Calculations on YHSeS (Pm) with optB88-vdW yield a unit cell volume (Z = 2) of 183.3 Å³ and a volume per atom of 22.92 Å³.
Calculations on C$_{4}$Cl$_{6}$ (C2/m) with DFT-LDA yield a unit cell volume of 442.4 Å³ and a number of formula units Z of 2.
With EAM (force field), we obtain for TaWCo$_{6}$ (P$\bar{6}$m2) a unit cell volume (Z = 1) of 97.32 Å³.
With DFT-LDA, we obtain for CsNaO (P4/nmm) (remark: doubtful: it relaxed to a cell whose proportions differ from the given one's by over 8%) a unit cell volume (6 atoms) of 115.2 Å³.
Calculations on pyrite-type ruthenium dioxide with r2SCAN meta-GGA yield a unit cell volume of 113.2 Å³, a number of formula units Z of 4 and a volume per atom of 9.437 Å³.
With r2SCAN meta-GGA, we obtain for KCu$_{4}$AsS$_{4}$ (P2$_{1}$) a unit cell volume (20 atoms) of 388.2 Å³ and a volume per atom of 19.41 Å³.
Calculations on CuBSeS (I2$_{1}$2$_{1}$2$_{1}$) with r2SCAN meta-GGA yield a unit cell volume of 246.6 Å³ and a number of atoms in the cell of 16.
Calculations on MgCaZn$_{3}$Se$_{5}$ (Imm2) with r2SCAN meta-GGA yield a unit cell volume (Z = 2) of 511.7 Å³ and a volume per atom of 25.58 Å³.